Compound  Symmetry  Functional  Result
La3CoC4  C2/m  r2SCAN meta-GGA  energy above hull 0.0 meV/atom; cohesive energy 6.19 eV/atom; states at Fermi level 0.19 per eV per atom; unenhanced Sommerfeld coefficient 3.60 mJ/(mol K²); density 6.39 g/cm³
Zn2(PO4)(OH)  P-1  r2SCAN meta-GGA  isochoric heat capacity (50 K) 23.4 J/(mol K); isochoric heat capacity (100 K) 61.2 J/(mol K); isochoric heat capacity (200 K) 113.4 J/(mol K); isochoric heat capacity (298 K) 145.8 J/(mol K); isochoric heat capacity (600 K) 189.9 J/(mol K); isochoric heat capacity (1000 K) 207.0 J/(mol K)